First-principles data

Al2PAs (space group R3m) was studied in GGA-PBEsol, where its lowest zone-center optical phonon frequency (negative if imaginary) equals 85.51 cm⁻¹, its relative permittivity εr (electronic contribution, averaged over directions) equals 8.931, its orientationally averaged refractive index in the long-wavelength limit equals 2.988 and its double refraction (ne − no) equals 0.001.
C54 titanium digermanide (+2% biaxial strain in the (100) plane, other dimensions held) was studied in GGA-PBEsol, where its lowest zone-center optical phonon frequency (negative if imaginary) equals 90.17 cm⁻¹.
Within r²SCAN, B7P4Sb3 (space group R3m, no. 160) is found to have a lowest zone-center optical phonon frequency (negative if imaginary) of 65.33 cm⁻¹.
CsNaMoCl6 (space group P312) (-2.4% biaxial strain in the (0001) plane) was studied in r²SCAN, where its lowest zone-center optical phonon frequency (negative if imaginary) equals 20.13 cm⁻¹.